Formula & Space group & Case & Theory & Result & expt. \\
\hline
silver bismuth telluride AgBiTe2 & Fd-3m, no. 227 & element: Ag & PBEsol, harmonic & ratio of upper to lower edge frequency of the lowest phonon band gap (PBEsol, 1 if no gap) 1; PBEsol zero-point energy 14.3 meV atom⁻¹; vibrational entropy at 298 K (PBEsol) 207.6 J/(mol K); normalized first moment of the Ag partial phonon DOS (PBEsol) 73 cm^-1; PBEsol ⟨F⟩ of Ag 37 N/m; PBEsol rms displacement of Ag along one axis at 0 K 0.0497 Å & - \\
Na5CuO2Te & P4/mmm, no. 123 & element: Na & PBEsol, harmonic & ratio of upper to lower edge frequency of the lowest phonon band gap (PBEsol, 1 if no gap) 1.81; PBEsol zero-point energy 37.2 meV atom⁻¹; vibrational entropy at 298 K (PBEsol) 286.2 J/(mol K); vibrational heat capacity at 298 K from PBEsol harmonic phonon calculations 203.4 J/(mol K); normalized first moment of the Na partial phonon DOS (PBEsol) 167 cm^-1; PBEsol rms displacement of Na along one axis at 298 K 0.138 Å & - \\
lithium cobalt niobium selenide LiCoNbSe4 & R3m, no. 160 & - & PBEsol, harmonic & ratio of upper to lower edge frequency of the lowest phonon band gap (PBEsol, 1 if no gap) 1.07; PBEsol zero-point energy 34.4 meV atom⁻¹; vibrational entropy at 298 K (PBEsol) 217.7 J/(mol K) & - \\
MoGeSi & P4/nmm, no. 129 & - & PBEsol, harmonic & ratio of upper to lower edge frequency of the lowest phonon band gap (PBEsol, 1 if no gap) 1; PBEsol zero-point energy 48.0 meV atom⁻¹; vibrational entropy at 298 K (PBEsol) 70.2 J/(mol K) & - \\
TbB2C2 & P4/mbm & element: Tb & PBEsol, harmonic & ratio of upper to lower edge frequency of the lowest phonon band gap (PBEsol, 1 if no gap) 1.36; PBEsol zero-point energy 108.8 meV atom⁻¹; vibrational entropy at 298 K (PBEsol) 66.5 J/(mol K); normalized first moment of the Tb partial phonon DOS (PBEsol) 125 cm^-1; PBEsol ⟨F⟩ of Tb 164 N/m; PBEsol rms displacement of Tb along one axis at 0 K 0.030 Å & - \\
Heusler Ni2ZrGa & - & - & PBEsol, harmonic & ratio of upper to lower edge frequency of the lowest phonon band gap (PBEsol, 1 if no gap) 1.15; PBEsol zero-point energy 27.7 meV atom⁻¹; vibrational entropy at 298 K (PBEsol) 143.6 J/(mol K); vibrational heat capacity at 298 K from PBEsol harmonic phonon calculations 95.2 J/(mol K) & - \\
hafnium germanide HfGe & Cmcm, no. 63 & element: Ge & PBEsol, harmonic & ratio of upper to lower edge frequency of the lowest phonon band gap (PBEsol, 1 if no gap) 1.31; PBEsol zero-point energy 29.3 meV atom⁻¹; vibrational entropy at 298 K (PBEsol) 69.4 J/(mol K); normalized first moment of the Ge partial phonon DOS (PBEsol) 193 cm^-1; PBEsol ⟨F⟩ of Ge 171 N/m; PBEsol rms displacement of Ge along one axis at 0 K 0.0373 Å & - \\
tin oxide SnO2 & C2/m, no. 12 & - & PBEsol, harmonic & ratio of upper to lower edge frequency of the lowest phonon band gap (PBEsol, 1 if no gap) 1.18; PBEsol zero-point energy 68.2 meV atom⁻¹; vibrational entropy at 298 K (PBEsol) 55.8 J/(mol K) & SnO2 (P42/mnm): standard entropy = 49 J/(mol K) (298 K) \\
RbMo3Te3 & P63/m & - & PBEsol, harmonic & ratio of upper to lower edge frequency of the lowest phonon band gap (PBEsol, 1 if no gap) 1.06; PBEsol zero-point energy 26.9 meV atom⁻¹; vibrational entropy at 298 K (PBEsol) 269.5 J/(mol K) & - \\
radium barium gold arsenide Ra4Ba2Au3As3 & P-3m1, no. 164 & - & harmonic phonons (PBEsol, with r2SCAN's Born charges) & ratio of upper to lower edge frequency of the lowest phonon band gap (PBEsol, 1 if no gap) 1; PBEsol zero-point energy 12.9 meV atom⁻¹; vibrational entropy at 298 K (PBEsol) 658 J/(mol K); vibrational heat capacity at 298 K from PBEsol harmonic phonon calculations 296 J/(mol K) & - \\
potassium palladium hydride KPdH2 & P4/mmm, no. 123 & - & PBEsol, harmonic & ratio of upper to lower edge frequency of the lowest phonon band gap (PBEsol, 1 if no gap) 2.75; PBEsol zero-point energy 94.1 meV atom⁻¹; vibrational entropy at 298 K (PBEsol) 87.6 J/(mol K) & - \\
lithium platinum antimonide Li2PtSb & F-43m, no. 216 & element: Sb & PBEsol, harmonic & ratio of upper to lower edge frequency of the lowest phonon band gap (PBEsol, 1 if no gap) 1.24; PBEsol zero-point energy 39.7 meV atom⁻¹; vibrational entropy at 298 K (PBEsol) 126.4 J/(mol K); normalized first moment of the Sb partial phonon DOS (PBEsol) 129 cm^-1; PBEsol ⟨F⟩ of Sb 145 N/m; PBEsol rms displacement of Sb along one axis at 0 K 0.037 Å & - \\
YCuSe2 & R3m & element: Cu & PBEsol, harmonic & ratio of upper to lower edge frequency of the lowest phonon band gap (PBEsol, 1 if no gap) 1.08; PBEsol zero-point energy 25.2 meV atom⁻¹; vibrational entropy at 298 K (PBEsol) 154.0 J/(mol K); vibrational heat capacity at 298 K from PBEsol harmonic phonon calculations 95.6 J/(mol K); normalized first moment of the Cu partial phonon DOS (PBEsol) 113 cm^-1; PBEsol rms displacement of Cu along one axis at 298 K 0.133 Å & - \\
MoZn2 intermetallic & Fd-3m, no. 227 & element: Zn & PBEsol, harmonic & ratio of upper to lower edge frequency of the lowest phonon band gap (PBEsol, 1 if no gap) 1; PBEsol zero-point energy 33.8 meV atom⁻¹; vibrational entropy at 298 K (PBEsol) 92.7 J/(mol K); normalized first moment of the Zn partial phonon DOS (PBEsol) 196 cm^-1; PBEsol ⟨F⟩ of Zn 169 N/m; PBEsol rms displacement of Zn along one axis at 0 K 0.0393 Å & - \\
NbTcTe & F-43m & element: Te & PBEsol, harmonic & ratio of upper to lower edge frequency of the lowest phonon band gap (PBEsol, 1 if no gap) 1; PBEsol zero-point energy 33.4 meV atom⁻¹; vibrational entropy at 298 K (PBEsol) 92.4 J/(mol K); vibrational heat capacity at 298 K from PBEsol harmonic phonon calculations 69.9 J/(mol K); normalized first moment of the Te partial phonon DOS (PBEsol) 156 cm^-1; PBEsol rms displacement of Te along one axis at 298 K 0.062 Å & - \\
tantalum osmium antimonide TaOsSb & F-43m, no. 216 & element: Sb & PBEsol, harmonic & ratio of upper to lower edge frequency of the lowest phonon band gap (PBEsol, 1 if no gap) 1; PBEsol zero-point energy 29.3 meV atom⁻¹; vibrational entropy at 298 K (PBEsol) 101.7 J/(mol K); normalized first moment of the Sb partial phonon DOS (PBEsol) 169 cm^-1; PBEsol ⟨F⟩ of Sb 222 N/m; PBEsol rms displacement of Sb along one axis at 0 K 0.0305 Å & - \\
Tl3TaTe4 & I-43m & - & PBEsol, harmonic & ratio of upper to lower edge frequency of the lowest phonon band gap (PBEsol, 1 if no gap) 2.12; PBEsol zero-point energy 13.8 meV atom⁻¹; vibrational entropy at 298 K (PBEsol) 473.6 J/(mol K) & - \\
Hf3CuAu2Al3 intermetallic & P-62m, no. 189 & element: Au & PBEsol, harmonic & ratio of upper to lower edge frequency of the lowest phonon band gap (PBEsol, 1 if no gap) 1.23; PBEsol zero-point energy 30.7 meV atom⁻¹; vibrational entropy at 298 K (PBEsol) 314.1 J/(mol K); normalized first moment of the Au partial phonon DOS (PBEsol) 106 cm^-1; PBEsol ⟨F⟩ of Au 147 N/m; PBEsol rms displacement of Au along one axis at 0 K 0.030 Å & - \\
potassium silver selenide KAgSe & P-6m2, no. 187 & element: K & PBEsol, harmonic & ratio of upper to lower edge frequency of the lowest phonon band gap (PBEsol, 1 if no gap) 1.13; PBEsol zero-point energy 19.2 meV atom⁻¹; vibrational entropy at 298 K (PBEsol) 136.2 J/(mol K); normalized first moment of the K partial phonon DOS (PBEsol) 102 cm^-1; PBEsol ⟨F⟩ of K 25 N/m; PBEsol rms displacement of K along one axis at 0 K 0.067 Å & - \\
PbSbO2I & I4mm & - & PBEsol, harmonic & ratio of upper to lower edge frequency of the lowest phonon band gap (PBEsol, 1 if no gap) 1; PBEsol zero-point energy 34.3 meV atom⁻¹; vibrational entropy at 298 K (PBEsol) 180.0 J/(mol K) & - \\
potassium barium aluminum fluoride KBaAlF6 & P3m1, no. 156 & - & PBEsol, harmonic & ratio of upper to lower edge frequency of the lowest phonon band gap (PBEsol, 1 if no gap) 1.06; PBEsol zero-point energy 49.5 meV atom⁻¹; vibrational entropy at 298 K (PBEsol) 234.0 J/(mol K) & - \\
MgS2O7 & C2, no. 5 & - & PBEsol, harmonic & ratio of upper to lower edge frequency of the lowest phonon band gap (PBEsol, 1 if no gap) 1.08; PBEsol zero-point energy 96.8 meV atom⁻¹; vibrational entropy at 298 K (PBEsol) 171 J/(mol K) & - \\
MgGa2 intermetallic & P6_3/mmc, no. 194 & at: M & PBEsol, harmonic & ratio of upper to lower edge frequency of the lowest phonon band gap (PBEsol, 1 if no gap) 1; PBEsol zero-point energy 27.0 meV atom⁻¹; vibrational entropy at 298 K (PBEsol) 111.3 J/(mol K); PBEsol minimum phonon frequency at M (imaginary frequencies shown as negative) 2 cm^-1 & - \\
Be2NH & R-3m & - & PBEsol, harmonic & ratio of upper to lower edge frequency of the lowest phonon band gap (PBEsol, 1 if no gap) 2.07; PBEsol zero-point energy 134.3 meV atom⁻¹; vibrational entropy at 298 K (PBEsol) 27.2 J/(mol K); vibrational heat capacity at 298 K from PBEsol harmonic phonon calculations 48.8 J/(mol K) & - \\